{"formula": "Hf4SiN3", "sg": "P63/mmc, #194", "case": "neutral interstitial He atom, 64-atom supercell", "xc": "r2SCAN", "max. displacement of host atoms [Å]": 0.357}
{"formula": "Mg6CrS8", "sg": "Fm-3m, #225", "case": "neutral interstitial O atom, 30-atom supercell", "xc": "r2SCAN", "max. displacement of host atoms [Å]": 0.518}